DFT results

When Ga2AlBN4 (#111) is calculated with WC, the hole mass (harmonic mean over directions) is 0.612 m_e.

We ran GGA-PBEsol on half-Heusler TiPdSn (F-43m) and found that its hole mass (harmonic mean over directions) is 0.925 m_e.

We ran DFT-LDA on w-BN (P63mc) and found that its hole mass (harmonic mean over directions) is 0.702 m_e.

When trigonal LiNbO3 is calculated with GGA-PBE, the hole mass (harmonic mean over directions) is 1.960 m_e.

We ran GGA-PBEsol on InBN2 (#115) and found that its hole mass (harmonic mean over directions) is 0.294 m_e, its shear modulus (Hill average) is 113.6 GPa, its Young's modulus (Hill average) is 290.6 GPa, its elastic constant C11 is 397.7 GPa and its elastic constant C12 is 73.37 GPa.

We ran GGA-PBE on zinc-blende Si0.5Ge0.5 (-1% biaxial strain parallel to (001)) and found that its hole mass (harmonic mean over directions) is 0.153 m_e.

When fluorite-type HgF2 (P = 1.5 GPa) is calculated with TPSS, the hole mass (harmonic mean over directions) is 2.437 m_e.

When dolomite CaMgC2O6 (#148) (P = 9 GPa) is calculated with GGA-PBE (remark: doubtful), the hole mass (harmonic mean over directions) is 3.933 m_e.

We ran vdW-DF-C09 on NaBiSe2 (R-3m) (remark: doubtful) and found that its hole mass (harmonic mean over directions) is 1.134 m_e.

When BAsO4 (I-4) (on the lattice of BPO4) is calculated with DFT-LDA (remark: doubtful), the hole mass (harmonic mean over directions) is 2.239 m_e.

When Zn2GaAl3O8 (Cm) (-2% uniaxial strain along [001]) is calculated with vdW-DF-C09 (remark: doubtful), the hole mass (harmonic mean over directions) is 1.516 m_e.

When TiNiSi (F-43m) (+2.4% uniaxial strain along [001]) is calculated with TASK (remark: doubtful), the hole mass (harmonic mean over directions) is 0.853 m_e.